First-principles data

[r2SCAN with HSE06 band edges] largely disordered CrHf/amorphous HfO₂ interface (remark: a learned potential made the glass; doubtful): Schottky barrier to the valence band = 4.349 eV